Calculated properties

DFT (PBEsol) run on V₅Mn₄Cu [P4/mmm] finished: enthalpy of formation = -0.2 eV per atom
HSE06 hybrid DFT run on amorphous Al₂HfO₅, native oxygen interstitial, site average (remark: this method missed its lab check; a learned potential made the glass; only 1 of 6 sites gave a value) finished: vertical trap level above the valence band edge for q = 0 → -1 = 6.45 eV, E_CBM − ε_vert(0→-1) = -0.56 eV
r2SCAN meta-GGA run on Ca₂PdAl₆ [P3̄m1] finished: Pd quadrupolar coupling magnitude = 34.7 MHz, Pd NQR frequency ν_NQR (highest line) = 10.4 MHz, aluminum electric field gradient (V_zz) = -1.47 ×10²¹ V/m², electric field gradient asymmetry η at the aluminum nucleus = 0.38, Al quadrupolar coupling magnitude = 5.20 MHz, Al NQR frequency ν_NQR (highest line) = 1.52 MHz
r2SCAN meta-GGA run on Sr2Al7Sn [P-4m2] finished: R(450 nm) = 67 %, R(550 nm) = 62 %, R(633 nm) = 61 %, R(650 nm) = 61 %
r2SCAN meta-GGA run on HfRhCuZn [F4̄3m], titanium-on-hafnium substitution, site fraction 1/8 finished: DOS within ~0.4 eV of E_F = 0.599 states/eV per atom
r2SCAN with HSE06 band edges run on Ba2ScSbO6 [Fm-3m], K on Ba's site (remark: further charges may be stable) finished: free-to-bound emission linewidth at room temperature (electron capture in charge state 0) = 0.55 eV
r2SCAN and r2SCAN+rVV10 run on In₂Se₃ [Cc] finished: ion-clamped dielectric constant = 7.01, phonon contribution to the static permittivity = 4.29, refr. index = 2.65, optical birefringence = 0.067, below-gap reflectance = 0.204, electronic polarisability = 23.2 Å³ per formula unit; vs measured: In2Se3 (phase not stated): electronic permittivity 9.53
r2SCAN meta-GGA run on Ag2BiTeO6 [R-3] finished: Bader volume averaged over Ag sites = 17.2 Å³, Bader volume averaged over Bi sites = 15.6 Å³, Bader volume averaged over Te sites = 8.7 Å³, Bader volume averaged over O sites = 12.4 Å³